## ZnMnTeSe (R3m, No. 160), calculated at 300 K
r2SCAN+rVV10 results
a-axis lattice thermal conductivity: 12 W/m-K
LTC along the b-axis: 12 W/m-K
κ_L along c: 9.1 W/m-K

## Sr2NbWN5 (Cmc21), at 600 K
DFT-r2SCAN results
a-axis lattice thermal conductivity: 4.2 W/m-K
LTC along the b-axis: 1.3 W/m-K
κ_L along c: 1.5 W/m-K